Simulation summary

Calculations on La₄Pd₁₀In₂₁ in C2/m, no. 12 with DFT-r2SCAN yield a closest Pd–In contact distance of 2.67 Å and a closest La–In contact distance of 3.22 Å. Calculations on a Fe-on-Sn substitution (FeSn) in ZnSn₂O₅ in Cmcm, no. 63 with DFT-HSE06 (remark: further charges may be stable) yield a donor level (+/0) above E_v of 0.13 eV, a donor level (+/0) below E_c of 2.61 eV, an acceptor level (0/-) above E_v of 0.90 eV and an acceptor level (0/-) below E_c of 1.84 eV. With r2SCAN with HSE06 band edges, we obtain for a F-on-O substitution (FO) in Ni₂Sc₂O₇ in Fd3̄m, no. 227 (on the 48f position with (x, y, z) = (0.34, 0.12, 0.12)) (remark: further charges may be stable) a zero-phonon energy for hole capture at a centre of charge 0 of 1.63 eV, a relaxation energy for hole capture in charge state 0 of 0.13 eV, an emission maximum assuming radiative hole capture by a center of charge 0 of 1.50 eV and a luminescence band width at 300 K for capture of a hole by the defect with charge 0 of 0.20 eV. With DFT-HSE06, we obtain for Au₂SnTe₃ in Imm2, no. 44 a bandgap calculated with spin–orbit coupling (SOC) of 0.00 eV.